Computed values

PBEsol run on rhombohedral InCu3O2 (#166) (remark: doubtful) finished: lattice constant c = 9.730 Å, shortest distance from O to its first shell of neighbours = 1.832 Å, longest distance from O to its first shell of neighbours = 1.832 Å
r²SCAN run on MgAu5Ag2 (I4/mmm), +0.75% biaxial strain in the (100) plane finished: lattice constant c = 16.82 Å, density = 14.62 g/cm³, mean distance to the nearest neighbour = 2.876 Å, shortest distance from Ag to its first shell of neighbours = 2.877 Å, longest distance from Ag to its first shell of neighbours = 2.982 Å, strain normal to the (100) plane = -1.097 %